[r²SCAN+rVV10] Ga₇La₈Si₉ (P6̄m2, hexagonal): volume = 22.1 Å³/atom